compound; space group; observed; method; remark; result
NaCaSb; P4/nmm; -; r²SCAN+rVV10; -; ΔH_f -0.94 eV atom⁻¹
GaBP2; P-4m2; -; PBEsol; doubtful: the gap is so narrow that the bands may be inverted; effective mass of electrons 0.25 m_0
Al2Mo3TiC2; P3m1; -; BLYP; -; mean density of states in a window of roughly ±0.2 eV centred on E_F 0.380 states/eV per atom
KAuCO3; Pmma; -; HSE06+D3; -; "calculated lowest direct bandgap 1.85 eV; calculated density 5.52 g/cm3; formation energy ΔE_cp relative to the most competing phases 22 meV atom⁻¹"
KNaN2O4; C2/m; -; r2SCAN; -; "calculated density 2.06 g/cm3; cohesive energy per atom 3.79 eV atom⁻¹"
KP2N3F2; Pnc2; -; r2SCAN; -; "calculated density 2.85 g/cm3; formation energy ΔE_cp relative to the most competing phases 12 meV atom⁻¹; cohesive energy per atom 4.47 eV atom⁻¹"
TaCrN2; P63/mmc; -; r2SCAN; -; mean atomic volume 9.9 Å^3/atom
hexagonal diamond Si; P63/mmc; Si (diamond-type, Fd-3m): Debye temperature 636 K (calorimetric); PBEsol; -; elastic Debye temperature θ_D 619.0 K